Calculated properties

| Crystal | Space group | Method | Mean hole effective mass m_h* [mₑ] |
|---|---|---|---|
| Mg9Zn2O10(OH)F | P21/m | r2SCAN+rVV10, averaged at 300 K | 11.08 |